Computed values

Ca3SiO in Imma, Cl on O's site, in the growth that favours it most; r2SCAN with HSE06 band edges (remark: further charges may be stable); formation energy with Fermi level at valence band top (charge +1) 1.80 eV; formation energy with Fermi level at valence band top (charge 0) 2.38 eV
BaTi2F10 in C2/c, Y on Ba's site, in the growth that favours it most; r2SCAN with HSE06 band edges (remark: further charges may be stable); formation energy with Fermi level at valence band top (charge +1) -3.78 eV
Mg5Se4S in Immm, #71, native S interstitial, growth conditions giving the lowest defect formation energy; r2SCAN with HSE06 band edges; formation energy with Fermi level at valence band top (charge +2) 1.90 eV; formation energy with Fermi level at valence band top (charge +1) 1.68 eV; formation energy with Fermi level at valence band top (charge 0) 1.87 eV; formation energy with Fermi level at valence band top (charge -1) 5.40 eV; formation energy with Fermi level at valence band top (charge -2) 7.77 eV
Na8Ga2O7 in P21/c, #14, antisite Ga on the Na sublattice, 4e site at (-0.0, 0.23, 0.13), most favorable growth conditions for the defect; r2SCAN with HSE06 band edges; formation energy with Fermi level at valence band top (charge +2) -4.64 eV; formation energy with Fermi level at valence band top (charge 0) 1.67 eV
Rb2Se2 in P-62m, P on Se's site, site 2e at 0 0 0.3, in the growth that favours it most; r2SCAN+rVV10 with HSE06 band edges; formation energy with Fermi level at valence band top (charge +1) 2.04 eV; formation energy with Fermi level at valence band top (charge 0) 2.41 eV; formation energy with Fermi level at valence band top (charge -1) 3.96 eV
diamond cubic Si in Fd-3m, #227, Cr in an interstitial position, growth conditions giving the lowest defect formation energy; r2SCAN with HSE06 band edges; formation energy with Fermi level at valence band top (charge +3) 2.74 eV; formation energy with Fermi level at valence band top (charge +2) 2.14 eV; formation energy with Fermi level at valence band top (charge +1) 1.80 eV; formation energy with Fermi level at valence band top (charge 0) 2.81 eV; formation energy with Fermi level at valence band top (charge -1) 4.08 eV; formation energy with Fermi level at valence band top (charge -2) 5.93 eV
orthorhombic Al2Mo3O12, O-site Cl, 8d (0.17, 0.14, 0.19), at the defect's most favourable chemical potentials; r2SCAN with HSE06 band edges (remark: further charges may be stable); formation energy with Fermi level at valence band top (charge +1) -1.46 eV; formation energy with Fermi level at valence band top (charge 0) 2.12 eV
Sr2Si2Se5 in P21/c, S on Se's site, site 4e at 0.09 0.08 0.94, in the growth that favours it most; r2SCAN+rVV10 with HSE06 band edges (remark: further charges may be stable); formation energy with Fermi level at valence band top (charge 0) 0.03 eV